DFT results

DFT-r2SCAN gives monoclinic Sr2As2O7 (C2/m) a quadrupole coupling size (As) of 122 MHz and a highest NQR line (As) of 60.9 MHz.

r2SCAN+rVV10 gives trigonal CsAgTcCl6 (P-31c) a quadrupole coupling size (Cl) of 28.4 MHz and a highest NQR line (Cl) of 14.4 MHz.